Computed values

compound	symmetry	method	remark	result
ordered Sr0.8Ba0.2Te	I4/mmm	r2SCAN	-	unit-cell volume (20 atoms) 781.3 Å³; volume per atom 39.07 Å³
lithium metaniobate	P21/c	PBEsol	-	unit cell volume (40 atoms) 478.1 Å³; volume per atom 11.95 Å³
Ba3SeTe2	Immm	PET-OMat-S (machine-learned potential)	-	unit-cell volume 505.6 Å³; number of formula units Z 2
MoPb3O6	C2/m	HSE06	-	volume of the conventional unit cell (Z = 2) 310.2 Å³
Ga2Al2P3Sb	P3m1	PBEsol	-	volume of the unit cell 177.7 Å³; number of formula units Z 1; volume per atom 22.21 Å³
Zn15Ni8Lu6	Fm-3m	PBE	-	unit cell volume (116 atoms) 1847 Å³
SrAuGa3	Cmcm	r2SCAN	-	conventional cell volume (Z = 4) 420.8 Å³
tricopper nitride	Pm-3m	SOGGA11	-	unit cell volume (Z = 1) 56.71 Å³
HoBr2F	P63/mmc	HSE06+D3	-	volume of the conventional unit cell 180.8 Å³; number of atoms in the cell 8
Sn3Au4Sr2Sb	P-4m2	r2SCAN	-	cell volume (10 atoms) 254.6 Å³; volume per atom 25.46 Å³
Fe8Co3ZnO16	P-4m2	r²SCAN+U	-	volume of the unit cell 301.8 Å³; number of formula units Z 1
SnAgNi2	F-43m	PBEsol	-	unit-cell volume 229.4 Å³; number of formula units Z 4
CsAlO2	Cmce	PBE	-	volume of the unit cell (Z = 8) 622.7 Å³
Sc2CuKSe4	R3m	r2SCAN	-	volume of the unit cell (hexagonal axes, Z = 3) 562.1 Å³
Nb2Ti4CN	P-3m1	PBE	-	unit cell volume 114.2 Å³; number of atoms in the cell 8
ordered In0.5Ga0.5Sb	P3m1	PET-OMAD-S (machine-learned potential)	-	volume of the conventional unit cell 252.3 Å³; number of atoms in the cell 8
NiRhGe2	Pmn21	r2SCAN	-	volume of the unit cell 114.6 Å³; number of formula units Z 2
SnMn2NiO6	R3	BLYP	not the ground state	volume of the conventional unit cell (hexagonal axes, 30 atoms) 339.0 Å³
β1-AlCu3	-	r2SCAN	-	unit cell volume 194.3 Å³; number of formula units Z 4
In2AlGaS4	C2	PBEsol	-	unit-cell volume 412.8 Å³; number of atoms in the cell 16
AlCr2Te4	Fd-3m	r²SCAN+rVV10	-	cell volume 1509 Å³; number of atoms in the cell 56
ordered Hf0.5Ti1.5CN	Pmm2	PBEsol	-	cell volume V (8 atoms) 81.73 Å³; volume per atom 10.22 Å³
Ni2NbZrSi4	P4mm	PET-OMat-S (machine-learned potential)	-	cell volume (8 atoms) 116.6 Å³
SiGe	P3m1	PBEsol	-	volume of the unit cell 169.9 Å³; number of formula units Z 4; volume per atom 21.23 Å³